At the r2SCAN+U level, NiF3 (C2/c) shows a unit cell volume (16 atoms) of 170.7 Å³. According to r2SCAN+D4, Cl3 Lu1 O3 Y2 (P4/nmm) has a volume of the unit cell of 296.3 Å³ and a number of formula units Z of 2. At the DFT-PBEsol level, zirconium trichloride (ZrCl3) (P63/mcm) shows a volume of the conventional unit cell of 234.9 Å³ and a number of atoms in the cell of 8. According to hybrid DFT (HSE06), Fe1 P4 Ru1 (P2/m) has a unit cell volume (6 atoms) of 79.86 Å³. At the r2SCAN+D4 level, Ho3 N2 (P-3m1) shows a unit cell volume (Z = 1) of 88.35 Å³. At the DFT (r2SCAN) level, Bi2 La2 S1 Sc4 (Cm) shows a cell volume V (18 atoms) of 489.7 Å³. At the DFT (r2SCAN) level, C5 Ge7 Pb4 (Pm) shows a unit cell volume of 318.6 Å³ and a number of formula units Z of 1. At the PET-OMAD-S (machine-learned potential) level, SrPd2GeP (I4mm) shows a unit cell volume (Z = 2) of 182.1 Å³ and a volume per atom of 18.21 Å³. According to DFT (r2SCAN), C2 Cr1 In2 V3 (P3m1) has a cell volume V (8 atoms) of 107.3 Å³. According to DFT (r2SCAN), rock-salt ScN (Fm-3m) has a unit cell volume (8 atoms) of 90.96 Å³. At the SOGGA level, Hf1 Ni4 Zn1 (F-43m) shows a conventional cell volume (Z = 4) of 293.0 Å³. According to DFT-PBEsol, rock-salt AlAs (Fm-3m) has a volume of the unit cell (8 atoms) of 144.8 Å³. At the DFT-PBEsol level, Pt1 Ru3 (Pmm2) shows a unit cell volume (4 atoms) of 54.94 Å³. At the PET-OMAD-S (machine-learned potential) level, Br4 Hg1 Li2 (Aem2) shows a conventional cell volume of 795.8 Å³ and a number of formula units Z of 4. At the DFT-PBEsol level, Ge2 In1 S4 Sc1 Se1 (Cm) shows a cell volume (Z = 2) of 384.4 Å³ and a volume per atom of 21.35 Å³. According to PBE+D3(BJ), 3R-MoSSe (R3m) has a unit cell volume (hexagonal axes, 9 atoms) of 165.6 Å³ and a volume per atom of 18.40 Å³.